DFT-r2SCAN gives FeAl6 in Cmcm (at 300 K) a median free path (heat carriers) of 11 nm, a median speed (heat carriers) of 3.8 km/s and a median lifetime (heat carriers) of 2.5 ps.
DFT-r2SCAN gives M'-type GdTaO4 (at 600 K) a median free path (heat carriers) of 13 nm, a median speed (heat carriers) of 2.7 km/s and a median lifetime (heat carriers) of 4.3 ps.